At the r2SCAN+U+rVV10 level, Ga2VBr8 [C2/m] shows an effective mass of electrons of 0.55 m_0. At the r²SCAN level, NiAs-type CoSb [P63/mmc] shows a L* of 74, a CIE a* of 6, a CIELAB b* of 7 and a metric chroma C*_ab of 9. At the HSE06 + spin-orbit coupling level, Hf2ZrN4 [Cmcm] shows an undoped electrical conductivity over relaxation time at 600 K of 0.0059 ×10¹⁸ per Ω m s and an undoped electrical conductivity over relaxation time at 900 K of 0.11 ×10¹⁸ per Ω m s. According to r²SCAN, NiCoAs2S2 [P21] has an avg. Bader charge (Ni) of 0.42 e, an avg. Bader charge (Co) of 0.44 e, an avg. Bader charge (As) of 0.22 e and an avg. Bader charge (S) of -0.65 e. According to HSE, Ga in place of Si at the interface of WSi2(110) on Si(111) (1.95×10¹⁴ per cm²) (remark: a nearly equal site gives another shift; an idealized interface; the same calculation in r2SCAN failed its lab check) has an electron Schottky barrier height of 0.79 eV and a Schottky barrier height for holes of 0.37 eV. According to r²SCAN, Mg2Rh5SnP2 [P4/mbm] has a L* of 77, a CIE a* of -1, a CIELAB b* of 4 and a metric chroma C*_ab of 4. At the HSE level, Ta2Ir2GaSb [I-42d] shows a computed minimum direct band gap of 1.37 eV, a computed E_g^SOC of 1.34 eV and a computed smallest direct gap including spin–orbit coupling (SOC) of 1.34 eV. At the r²SCAN level, Mn2Zr3S8 [C2/m] shows a hole effective mass along [010] of 0.83 m_0, an effective hole mass along a direction tilted 6° from the normal to the a–b plane of 5.5 m_0 and a m* of holes at 6° from the a-axis of 9.1 m_0. According to r²SCAN, Sr5Zn [C2/m] has a formation energy per atom of -0.03 eV/atom. At the r2SCAN+rVV10 level, FeCH3PO3·H2O [P21] shows an energy separation to the next valence band of the same spin of 1.80 eV. At the r²SCAN level, SrY2Ge2 [P4/mbm] shows an Y 4d PDOS per atom integrated over occupied states of 2.1, a mean energy of the filled yttrium 4d states measured from the Fermi level of -1.61 eV, a Ge 4s PDOS per atom integrated over occupied states of 1.4, a mean energy of the filled germanium 4s states measured from the Fermi level of -8.44 eV, a Ge 4p PDOS per atom integrated over occupied states of 3.3 and a mean energy of the filled germanium 4p states measured from the Fermi level of -2.30 eV. According to r²SCAN, ScHfRhPt [F-43m] has a reflectance at 450 nm of 26 %, a reflectance at 550 nm of 38 %, a reflectance at 633 nm of 68 % and a reflectance at 650 nm of 70 %. At the r²SCAN level, Mg2VSbO6 [R3] (at a temperature of 300 K) shows a median mean free path of heat-carrying phonons of 55 nm, a median group speed of heat-conducting phonon modes of 4.1 km s⁻¹ and a τ_median of heat-conducting phonons of 12 ps. At the r²SCAN level, Sr3SnRuO7 [I4mm] shows a magnetisation μ_0M of 0.15 T and a spin polarization ratio at the Fermi level of -93 %. At the r²SCAN level, the (0001) surface of YNiSn [P-62m] (outermost layer Ni2Sn3, subsurface Y3Ni) shows a work function of 4.65 eV. According to r2SCAN+D3(BJ), lithium gallium selenide [P4/nmm] (Pccm configuration, 0% heteroatomic pairs) has an average DOS within approximately ±0.4 eV of the Fermi level of 0.604 states/eV per atom and a configurational energy (Ibam ordering taken as zero) of 373.3 meV/atom.